Within r2SCAN meta-GGA, Cu₁₅Nb₂V₃S₂₀ (P4̄2m) is found to have a bulk modulus B of 45 GPa.